DFT results

Formula & Symmetry & Case & Functional & Result & expt. \\
\hline
CoScF₆ & P2₁/c & - & r2SCAN+U & volume 13.5 Å³ per atom & - \\
zinc-blende gallium(III) phosphide & - & - & DFT (PBEsol) & calculated smallest direct gap 1.820 eV & smallest direct gap = 2.8 eV \\
K₂FeGeTe₄ & C2 & - & r2SCAN meta-GGA & formation energy -0.57 eV per atom & - \\
Fe3Ir & P4/mmm & - & r2SCAN meta-GGA & net magnetic moment 2.38 μB per atom & - \\
Ti2AlN & P63/mmc & at 15 GPa & PW91 & density of states within about 0.2 eV of the Fermi level 0.435 states/eV per atom & - \\
SnGeSi₄ & I-4m2 & (001) in-plane biaxial strain of +1.5% & DFT (PBEsol) & lattice constant a 4.049 Å; lattice constant c 16.80 Å; density 3.661 g/cm³; mean distance to the nearest neighbour 2.429 Å; shortest distance from Sn to its first shell of neighbours 2.561 Å; longest distance from Sn to its first shell of neighbours 2.561 Å & - \\
UNiSi & Pnma & - & r2SCAN meta-GGA & formation energy -0.53 eV per atom & - \\
Ca₂Ir₃Be & R-3m & - & r2SCAN meta-GGA & density 11.02 g/cm³; states at Fermi level 0.75 per eV per atom & - \\